We ran HSE06 on potassium hexafluoronickelate (K$_2$NiF$_6$) (#225) and found that its calculated E$_g$^dir is 4.363 eV.
We ran DD-r2SCANH on Sc$_2$GeO$_5$ (#15) (-1% [010] uniaxial strain) and found that its calculated E$_g$^dir is 7.585 eV.
Experiment gives unstrained ZnSe (F-43m) a band gap of 2.8 eV (bulk). When zinc-blende ZnSe (F-43m) (+3% uniaxial strain along [111], other dimensions held) is calculated with DSH, the calculated E$_g$^dir is 2.606 eV.
We ran TPSS on TiAgCuFr$_2$S$_4$ (#21) (under uniaxial strain of +2% in the [010] direction, other dimensions fixed) and found that its calculated E$_g$^dir is 2.071 eV.
We ran HSE06 on BaGeAs$_2$O$_8$ (#12) and found that its calculated E$_g$^dir is 5.241 eV.
We ran MS0 on CaSr$_2$BaS$_4$ (#65) ((001) plane strained biaxially by -3%, remaining dimensions unchanged) and found that its calculated E$_g$^dir is 2.797 eV.
When antiperovskite Sr3PbO (Pm-3m) is calculated with r²SCAN (remark: doubtful: the gap is so narrow that the bands may be crossed or inverted), the calculated E$_g$^dir is 0.059 eV.
We ran r²SCAN on Al$_2$InP$_3$ (#119) (+2% (001) biaxial strain) and found that its calculated E$_g$^dir is 2.085 eV.